Simulation summary

NaAuTe in P63/mmc, temperature: 600 by PET-OMAD, anharmonic (SCPH), on a structure that the potential relaxed and DFT didn't → vibrational entropy at 600 K by SCPH in a learned potential 198.3 J/(mol K), dynamical stabilization temperature (SCPH, machine-learned potential) 0.0 K